Computed values

r2SCAN+rVV10 gives CsSnSbSe3 (P21/m) a theoretical min. direct gap (incl. SOC) of 0.94 eV.
DFT (r2SCAN) predicts that Zr3Ti3NiSb2 (P-62m) has a magnitude of CQ(Ti) of 6.88 MHz, a highest-frequency Ti NQR line of 1.42 MHz, a nickel electric field gradient (Vzz) of 2.21 ×10²¹ V/m², a ηQ(Ni) of 0.43, a magnitude of CQ(Ni) of 8.66 MHz and a highest-frequency Ni NQR line of 4.46 MHz.